Calculated properties

triclinic TlBa2MnCl8 [P-1] was studied in r2SCAN+U+rVV10, where its electron effective mass equals 21.00 m_e.
Within r2SCAN shifted to the HSE06 gap, rhombohedral Li3PuSe3 [R-3] is found to have a computed onset above band gap of 0.09 eV, an onset of direct absorption at 10 per μm of 4.05 eV, a direct absorption at 589 nm of 0.00 per μm and an efficiency of an ideal solar cell 0.5 μm thick by direct absorption of 7.7 %.
Within DFT (PBEsol), rhombohedral BaAs2B2O7 [R32] is found to have a mean electronic relative permittivity of 3.688, a long-wavelength refractive index (mean over directions) of 1.920 and a birefringence (extraordinary less ordinary index) of -0.136.
tetragonal TbCoGa5 [P4/mmm] was studied in r2SCAN meta-GGA, where its formation energy equals -0.46 eV/atom.
trigonal BiZnInF6 [P312] was studied in r2SCAN meta-GGA, where its shear modulus equals 3.6 GPa, its Young's modulus equals 10.5 GPa, its Poisson ratio equals 0.44, its density equals 5.03 g/cm³, its hydrostatic bulk modulus equals 21.8 GPa and its universal anisotropy index equals 17.
Within r2SCAN meta-GGA, monoclinic Ce2TaNbN6 [P21/c] is found to have a hole mass (along b) of 0.25 m_e, a hole mass (normal to the ab plane) of 0.35 m_e and a hole mass (along a) of 0.44 m_e.
Within DFT (PBEsol), trigonal Ta3Cu2Al3 [P3m1] (remark: without LO-TO splitting) is found to have a highest zone-center phonon of 345 cm-1.
Within r2SCAN meta-GGA, hexagonal SrCo2Ga9 [P6/mmm] is found to have an elastic constant (C11) of 166 GPa, an elastic constant (C12) of 70.0 GPa, an elastic constant (C13) of 41.6 GPa, an elastic constant (C33) of 152 GPa and an elastic constant (C44) of 56.8 GPa.
Within LAK, NbMo3S4Se4 [P-6m2] (remark: doubtful: it includes the strain energy of another functional's geometry) is found to have a formation energy of -0.81 eV/atom.
Within DFT (PBE), monoclinic CaTe2O5 [P21/c] is found to have a computed least direct gap of 3.55 eV.
Within r2SCAN+rVV10, tetragonal Ca2La4Bi3N2 [I4/mmm] is found to have a mean Bader charge (Ca) of 1.43 e, a mean Bader charge (La) of 1.52 e, a mean Bader charge (Bi) of -1.78 e and a mean Bader charge (N) of -1.81 e.
Within r2SCAN with HSE06 band edges, the H_i defect in monoclinic Y2Mo4O15 [P21/c] (remark: further charges may be stable) is found to have a transition level above valence band (+1/0) of 2.94 eV and a transition level below conduction band (+1/0) of 1.86 eV.
hexagonal RaPb3O4 [P-62c] was studied in HSE06 hybrid DFT, where its computed least direct gap equals 2.90 eV, its computed band gap with spin-orbit coupling equals 2.82 eV and its computed least direct gap with spin-orbit coupling equals 2.82 eV.
CaMgB14 [Imma] (at 300 K) was studied in r2SCAN meta-GGA, where its median free path (heat carriers) equals 130 nm, its median speed (heat carriers) equals 6.2 km/s and its median lifetime (heat carriers) equals 19 ps.
LaYSeS [R3m] was studied in r2SCAN meta-GGA, where its reflectance (450 nm) equals 22 %, its reflectance (550 nm) equals 37 %, its reflectance (633 nm) equals 60 % and its reflectance (650 nm) equals 64 %.
rhombohedral ScH2Cl [R-3m] was studied in r2SCAN+rVV10, where its nearest neighbours (Sc–H) equals 1.98 Å and its nearest neighbours (Sc–Cl) equals 2.60 Å.
4H-tin(IV) sulfide (+2% uniaxial strain along [11-20], other dimensions held) was studied in HSE06+D3, where its computed smallest direct gap equals 2.525 eV, its median energy of the optical transitions equals 6.675 eV, its energy relative to the unstrained cell equals 3.529 meV/atom and its uniaxial stress, positive in tension equals 2.438 GPa. In experiments on unstrained SnS2 (CdI2 type (C6), P-3m1), the smallest direct gap is 2.88 eV (direct transition, optical absorption).
tetragonal K4NpF10 [I4/m] was studied in r2SCAN meta-GGA, where its magnetisation equals 0.044 T and its spin polarisation at Fermi level equals 100 %.
Electrons in tetragonal CaGaAlSe4 [P4/nbm] was studied in r2SCAN + spin-orbit coupling, where its highest power factor over relaxation time (300 K) equals 13 ×10¹⁰ W/(m K² s), its highest power factor over relaxation time (600 K) equals 37 ×10¹⁰ W/(m K² s) and its highest power factor over relaxation time (900 K) equals 56 ×10¹⁰ W/(m K² s).
rhombohedral KTl2RuBr6 [R-3] was studied in r2SCAN+rVV10, where its volume equals 31.9 Å³/atom.
Within r2SCAN + spin-orbit coupling, tetragonal Ni4IrCu4 [I4/mmm] is found to have an orbital moments (spins along c, Ni) of 0.043 μB, an orbital moments (spins along c, Cu) of -0.004 μB and an orbital moments (spins along a, Cu) of 0.002 μB.
BaPd3Zn2 [P6/mmm] was studied in r2SCAN meta-GGA, where its electrons per atom (filled shells, Ba 5p) equals 6.0, its band centre from the Fermi level (filled shells, Ba 5p) equals -13.70 eV, its electrons per atom (filled shells, Pd 4d) equals 9.6, its band centre from the Fermi level (filled shells, Pd 4d) equals -2.94 eV, its electrons per atom (filled shells, Zn 3d) equals 10 and its band centre from the Fermi level (filled shells, Zn 3d) equals -7.37 eV.
Hg2P2O7·2H2O [P-1] was studied in r2SCAN meta-GGA, where its elastic constant (C24) equals 2.1 GPa, its elastic constant (C25) equals 0.5 GPa, its elastic constant (C26) equals 11.0 GPa, its elastic constant (C34) equals 3.9 GPa, its elastic constant (C35) equals 5.5 GPa and its elastic constant (C36) equals 1.2 GPa.
Within r2SCAN+rVV10, monoclinic ZrTaSe4 [C2/m] is found to have a volume of 23.7 Å³/atom.